{"formula": "Sc2CO", "sg": "R-3m", "xc": "r2SCAN", "electrons per atom (filled shells, Sc 3d)": 1.6, "band centre from the Fermi level (filled shells, Sc 3d) [eV]": -2.76, "electrons per atom (filled shells, C 2p)": 3.5, "band centre from the Fermi level (filled shells, C 2p) [eV]": -1.56, "electrons per atom (filled shells, O 2p)": 5.0, "band centre from the Fermi level (filled shells, O 2p) [eV]": -4.98}